Computed values

Compound; Space group; Case; Theory; Remark; Result; experiment
Ca₂YBiO₆; R3, #146; holes; r2SCAN + SOC; The holes are so heavy that they may hop rather than move in bands, which the calculation assumes; "thermoelectric power at 600 K and a carrier density of 1e+18 cm⁻³ 885 uV/K; thermoelectric power at 600 K and a carrier density of 1e+19 cm⁻³ 687 uV/K; thermoelectric power at 600 K and a carrier density of 1e+20 cm⁻³ 489 uV/K; thermoelectric power at 600 K and a carrier density of 1e+21 cm⁻³ 291 uV/K"; -
Pd₈AuTe₂; C2/m, #12; -; r²SCAN; -; formation energy per atom -0.22 eV atom⁻¹; -
La₂IrGa₁₀; I4/mmm, #139; -; r²SCAN; -; "R at λ = 450 nm 59 %; R at λ = 550 nm 61 %; R at λ = 633 nm 61 %; R at λ = 650 nm 61 %"; -
Mg₃₀FeNbO₃₂; P4/mmm, #123; -; r2SCAN+U; -; ΔE to next VB (same spin) 0.00 eV; -
half-Heusler TiFeSb; -; -; r²SCAN; -; "rms vibrational amplitude of titanium along a single axis at T = 298 K 0.077 angstrom; rms vibrational amplitude of iron along a single axis at T = 298 K 0.069 angstrom; rms vibrational amplitude of antimony along a single axis at T = 298 K 0.068 angstrom"; -
lithium chloride (100) [Fm-3m] with an YRh₂(100) [Fd-3m] overlayer; -; -; r2SCAN+rVV10 with HSE06 band edges; this method failed a lab check: a barrier's change between two metals on one substrate; "barrier height ΦBn 3.16 eV; barrier height ΦBp 4.73 eV"; -
Sc₄Bi₃Se; Cmmm, #65; -; r²SCAN; -; "Tc (μ* = 0.10) 0.00 K; Tc (μ* = 0.16) 0.00 K"; -
Au6Ag2Zn3; C2/m; (100) surface, 13.9 Å film; r2SCAN+SOC; doubtful: it includes the strain energy of another functional's geometry; E_surf 1.08 J m⁻²; -
Cd₃As₂; I4₁/acd, #142; -; PET-MAD (a learned potential that was trained on r2SCAN), at its own relaxed structure and not DFT's; -; formation energy per atom -0.18 eV atom⁻¹; formation enthalpy -10 kcal/mol (298 K)
film of Cu₂HgSiSe₄(010) [Pmn2₁] on magnesium germanide (111) [Fm-3m]; -; -; r2SCAN+rVV10 with HSE06 band edges; -; "valence band offset of the film with respect to the substrate -1.23 eV; conduction band offset of the film with respect to the substrate -0.61 eV"; -
Nb₄MoSi; Cmmm, #65; -; r²SCAN; -; formation energy per atom -0.19 eV atom⁻¹; -
Au₆Si; R-3m, #166; -; MN15-L; -; mean density of states in a window of roughly ±0.2 eV centred on EF 0.258 states/eV per atom; -
LaZn₅Ga₇; Imm2, #44; -; r²SCAN; -; "unscreened plasma energy of the conduction electrons 6.29 eV; lowest of the three principal unscreened plasma energies 6.19 eV; lowest-energy plasmon 13.32 eV; −Re(ε)/Im(ε) at a wavelength of 633 nm 1.0; percentage of solar radiation absorbed by an opaque slab 19 %; luminous transmittance of a 10 nm thick film 12 %"; -
γ-Zn₃(PO₄)₂; -; -; r²SCAN; -; r2SCAN Eg w/o SOC 4.30 eV; -
Cs₃Sc₂CrTe₆; C2/m, #12; -; r2SCAN+rVV10; -; magnetisation μ0M 0.085 T; -
PbIn₂I₈; C2/m, #12; -; r2SCAN + SOC; -; "VB spin splitting 0.00 meV; k-linear spin-splitting coefficient of the valence band 0.00 eV Å; conduction-band spin splitting 0.00 meV; conduction-band spin-splitting coefficient α 0.00 eV Å"; -